Formula; Space group; Method; Result
AgInTe2; P-4m2; PET-MAD-S 1.6 (machine-learned potential); "cell volume V 135.9 Å³; number of atoms in the cell 4"
Ca2RhPdN; P4/mmm; DFT-r2SCAN; "cell volume V 92.35 Å³; number of formula units Z 1"
Ba2NiRuTe6; P2/m; DFT-r2SCAN; "cell volume V 2599 Å³; number of atoms in the cell 80"
GePd2Y2; Immm; OFR2; "cell volume V 200.6 Å³; number of atoms in the cell 10"
NaLi5H4At2; C222; optB88-vdW; "cell volume V 393.0 Å³; number of formula units Z 2"
HfZrCN; Pmn21; DFT-PBE; "cell volume V 99.33 Å³; number of atoms in the cell 8; volume per atom 12.42 Å³"
Bi6CoZr10; P-31m; DFT-r2SCAN; "cell volume V (Z = 1) 389.8 Å³; volume per atom 22.93 Å³"
BN; F-43m; DFT (LDA); cell volume V (8 atoms) 45.92 Å³
Mg2CdZnO4; P3m1; PBEsol+U; cell volume V (8 atoms) 101.6 Å³
Ge4LuTiZr4; P4/m; SevenNet-l3i5 (machine-learned potential); cell volume V (Z = 1) 197.2 Å³
PtTe2; C2/m; DFT (LDA); cell volume V (Z = 2) 145.0 Å³
CuAl2; Immm; DFT-PBEsol; cell volume V (6 atoms) 85.79 Å³